* Cs$_{3}$BAs$_{2}$ [C2/c]: PBEsol+D3(BJ) theoretical band gap 1.76 eV; vs measured: Cs3BAs2 (monoclinic): band gap = 1.8 eV (single crystal)
* Sb$_{3}$Te$_{2}$ [R$\bar{3}$m]: r2SCAN volume 32.1 Å³ per atom
* LaRu$_{2}$CP [Cmcm]: r2SCAN colour CIELAB (L*) 75, colour CIELAB (a*) -1, colour CIELAB (b*) -1, colour CIELAB (C*) 1
* ZnSnAsP [I2$_{1}$2$_{1}$2$_{1}$], (001) facet: r2SCAN+rVV10 (remark: may be polar) surface energy 1.09 J/m²